Simulation summary

| crystal | symmetry | system | method | remark | lowest stable q [e] |
|---|---|---|---|---|---|
| HfZrO4 | Pc | Al on Hf's site next to Mg on Hf's site, an ordered alloy | HSE06 | shallow levels aren't counted | -3 |
| cubic scandium oxide | Ia-3, no. 206 | substitutional Si impurity at the Sc site adjacent to a substitutional N impurity at the O site | HSE06 | shallow levels aren't counted | -2 |
| wurtzite GaN | P63mc | Cd on Ga's site next to P on N's site | HSE06 | Cd_Ga–P_N can rearrange into a lower defect; shallow levels aren't counted | -1 |
| corundum (alumina) | - | interstitial H adjacent to a substitutional C impurity at the Al site | HSE06 | C_Al–H_i(-4) can rearrange into a lower defect; some electrons of C_Al–H_i(-4) may be the host's own; C_Al–H_i(-4) may not be converged; shallow levels aren't counted | -4 |